With DFT-r2SCAN, we obtain for Sc2Nb3Si4 in P21/c an interband ε_2 averaged over 800–2500 nm of 32.
Calculations on hexagonal ordered HfAs0.5P0.5 in No. 194 with DFT-r2SCAN yield an interband ε_2 averaged over 800–2500 nm of 34.